hexagonal C₂TaV (space group P6̄m2) by GGA-PBE → cell volume 48.26 Å³, number of atoms in the cell 4
tetragonal Hf₂InO₆Rb (space group P4/mmm) by GGA-PBEsol → cell volume 148.3 Å³, number of atoms in the cell 10
rhombohedral AgCo₃NbNi (space group R3m) by PET-OMat-S (machine-learned potential) → cell volume (hexagonal axes, Z = 3) 230.5 Å³
orthorhombic AlGa₂Ir₃Rh₃Sc₃ (space group Imm2) by r²SCAN+SOC → cell volume 357.2 Å³, number of atoms in the cell 24
SnSe2 (space group R-3m) by r²SCAN+rVV10 → cell volume (hexagonal axes) 476.6 Å³, number of atoms in the cell 18
tetragonal Cl₆Cs₂CuPd (space group I4/mmm) by r²SCAN → cell volume (20 atoms) 513.5 Å³, volume per atom 25.67 Å³
trigonal GeNa₂NiO₄ (space group P3̄m1) by PET-OMat-S (machine-learned potential) → cell volume 107.4 Å³, number of formula units Z 1, volume per atom 13.43 Å³
monoclinic Ge₂Si₄V₂W (space group C2/m) by PET-MAD-S 1.6 (machine-learned potential) → cell volume 240.0 Å³, number of formula units Z 2